Computed values

formula; symmetry; theory; remark; result
FeCoPtNi; Pmmm; DFT (PBEsol); -; net moment 5.54 μB/formula unit
LiMn2InTe4; I-42m; PBEsol+U; -; magnetic moment 0.00 μB per formula unit
Sr2MnVO5; Ima2; DFT (r2SCAN); another spin order may be lower; total spin moment per formula unit 6.00 μB
Rb3Li2VF9; C2/m; r²SCAN+U; -; net magnetic moment 1.00 μB per formula unit
CoRu4Al5; P4/mmm; DFT (r2SCAN); -; magnetic moment 0.04 μB/formula unit
CsVS2; C2/c; r²SCAN+SOC; -; magnetic moment per formula unit 0.00 μB
Cs2Sc2Co2O7; C2/m; DFT (r2SCAN); -; total spin moment 0.01 μB per formula unit
As2TeSe2; P21/c; r²SCAN+rVV10; -; net magnetic moment 0.00 μB/formula unit
MgCd2Sb2; P-3m1; r²SCAN+rVV10; -; total magnetic moment 0.00 μB/formula unit
TlAgMnSnBr6; R3; DFT (PBEsol); another spin order may be lower; total spin moment 5.0 μB/formula unit
MgMnNiGa; F-43m; DFT (r2SCAN); -; magnetic moment 4.06 μB/formula unit
Rb3U3TiS8; R-3m; r²SCAN+rVV10; -; total magnetic moment 9.0 μB per formula unit